Calculations on rhombohedral Sr$_{6}$ScCr(BO$_{3}$)$_{6}$ (R-3, #148) with r2SCAN+U yield a hole effective mass in the ab plane of 22 m₀ and a hole mass parallel to the c-axis of 28 m₀.

With r2SCAN+rVV10, we obtain for monoclinic Tl$_{3}$TmSc$_{2}$Te$_{6}$ (C2/m, #12) an effective hole mass along the ab-plane normal of 0.13 m₀, a hole mass along the a-axis of 0.28 m₀ and a m$_{h}$* along b of 0.28 m₀.

With DFT-r2SCAN, we obtain for triclinic CsPu$_{2}$O$_{8}$ (P1, #1) a hole mass parallel to the c-axis of 16 m₀.

With r2SCAN+rVV10, we obtain for monoclinic C$_{6}$H$_{15}$CdN$_{9}$O$_{3}$ (Cc, #9) a m$_{h}$* along b of 31 m₀ and a hole effective mass at 6° from [101] of 33 m₀.